[r²SCAN+rVV10] bismuth gallium oxide BiGa2O5 (No. 62): unit cell volume (Z = 8) = 734.1 Å³
[r²SCAN] intermetallic NbMn3Ni12 (No. 123): unit cell volume (Z = 1) = 182.7 Å³
[DFT-LDA] titanium nickel boride TiNi2B (No. 225): unit cell volume = 159.9 Å³, number of atoms in the cell = 16
[r²SCAN+rVV10] InSbSe3 (No. 36): unit cell volume (Z = 4) = 534.4 Å³